DFT results

Q: What does r2SCAN give for V2Ni4Pt3 (C2/m)?
A: The reflectance (λ = 450 nm) is 69 %, the reflectance (λ = 550 nm) is 71 %, the reflectance (λ = 633 nm) is 71 % and the reflectance (λ = 650 nm) is 70 %.

Q: What does HSE06 give for C9H4MnN2O4 (P21/c)?
A: The computed minimum direct energy gap is 3.93 eV.

Q: What does G0W0 from r2SCAN give for Ca2Hf7O16 (R-3)?
A: The N_v*K* (holes, G_0W_0) is 0.9, the m_h* (G0W0, lightest direction) is 3.14 m₀, the G0W0 hole effective mass along the heaviest direction is 14.5 m₀, the assured Fermi surface complexity factor for holes from G0W0 is 0.9 and the assured DOS mass m_d* for holes from G₀W₀ is 3.47 m₀.

Q: What does PBEsol give for TaRhRu2 (I-4m2)?
A: The mass density is 14.09 g cm⁻³, the mean distance to the closest neighbouring atom is 2.724 Å, the a-axis lattice constant is 3.860 Å, the c is 7.689 Å and the average distance from the Ru site to its 12 nearest neighbors is 2.726 Å.

Task: estimate the r2SCAN result for KAu(SO4)2 (C2/c).
Answer: frequency ω of the strongest infrared-active mode 810 cm-1, infrared intensity I_IR of the strongest IR-active phonon 3017 km/mol, total IR intensity 6874 km/mol and maximum polar LO phonon wavenumber 1349 cm-1

Q: What does r2SCAN give for YPdSn3 (I4mm)?
A: The mass density is 7.27 g cm⁻³.

Task: estimate the r2SCAN result for Y4ScSe5 (I4/mmm).
Answer: ΔH_f -1.95 eV atom⁻¹

Task: estimate the rVV10 result for BiCrCl6 (C2) (on the lattice of BiCrBr6).
Answer: conduction-band effective mass 2.46 m₀